DFT results

[r2SCAN+rVV10] AgScTe3 [P2_1/m]: energy above the hull (EAH) = 101 meV/atom, crystal binding energy relative to isolated atoms = 3.62 eV atom⁻¹, density of states at the Fermi level = 0.08 per eV per atom, bare Sommerfeld coefficient = 1.00 mJ/(mol K²), volumetric mass density = 6.14 g/cm^3, formation energy E_f calculated with spin–orbit coupling (SOC) = -0.636 eV atom⁻¹